tetragonal Cu<sub>3</sub>Sc<sub>3</sub>SiSe<sub>8</sub> (P-4)
functional: PET-OMAD-S (machine-learned potential)
lowest optical phonon at the zone centre (negative if imaginary): 39.21 cm⁻¹

MnCoAs (Pnma)
functional: DFT (r2SCAN)
energy given off on taking up N2: 1.19 eV per molecule
mass that the first step takes up as N2: 7.4 %